Computed values

Crystal, Symmetry, Case, Method, Remark, Result, measured
orthorhombic Sc5MgIr6, "Immm, #71", -, r2SCAN, -, reflectance at a wavelength of 450 nm 34 %; reflectance at a wavelength of 550 nm 57 %; reflectance at a wavelength of 633 nm 65 %; reflectance at a wavelength of 650 nm 66 %, -
tetragonal La2NiCu3Ga4, "P-4m2, #115", -, r2SCAN, -, "unscreened plasma frequency 4.34 eV; Fermi velocity vF (rms) 4.19 ×10⁵ m/s; ρ0 × λ 11.9 ×10⁻¹⁶ Ω m²; ωp,min 3.45 eV; max. plasma freq. 4.72 eV; ρ × λ (best axis) 9.83 ×10⁻¹⁶ Ω m²", -
triclinic PmScSiO5, "P-1, #2", -, r2SCAN, 4f levels left out, theoretical direct band gap 4.81 eV, -
beta-InSe, -, -, rVV10, -, lowest zone-centre optic mode frequency (negative when imaginary) 16.53 cm^-1, -
Ta-terminated TaN(10−11) (tungsten carbide type)–CoAl(110) interface, -, -, r2SCAN+rVV10, -, work of separation W_sep 4.11 J/m2; work of adhesion (capped at twice the metal surface energy) 4.11 J/m2; contact angle (CA) 57 deg; separation between the metal and substrate slabs 2.25 Å, -
M-type LuTaO4, -, Lu on the Ta site, "r2SCAN, against HSE06's band edges", -, donor energy level below the bottom of the conduction band 4.98 eV; deepest defect level measured from the nearest band edge 1.61 eV, -
Hf2ZrCo, Cmcm, -, r2SCAN, -, net magnetization 0.00 Bohr magnetons per atom, -
Ni2Pd3Cu, P4/mmm, -, r2SCAN, the magnetic order is undecided, maximum on-site magnetic moment 1.00 Bohr magnetons; μ_0M_s 0.39 T; absolute spin polarisation at the Fermi level 73 %; magnetic energy difference ΔE = E_other − EFM (lowest-energy other order) 1 meV per magnetic atom, -
Cu3Pt, Pm-3m, -, r2SCAN, -, intrinsic resistivity at 300 K 3.2 micro-ohm cm, "resistivity 2.7 μΩ cm (ordered L1_2, 298 K, phonon part only, residual resistivity subtracted)"
La3IrPt2Zn3, P-62m, -, r2SCAN, -, cell volume per atom 21.6 A^3/atom, -
monoclinic Rb2Tl2CdBr6, "C2/m, #12", -, r2SCAN+rVV10, -, Vzz at the Cd nucleus 0.59 ×10²¹ V/m²; quadrupole asymmetry parameter for cadmium 0.76, -
trigonal CaCu2S2, "P-3m1, #164", "S-site P, under the most favorable growth conditions for the defect", r2SCAN with HSE06 band edges, -, defect formation energy with EF halfway between the VBM and CBM 0.91 eV, -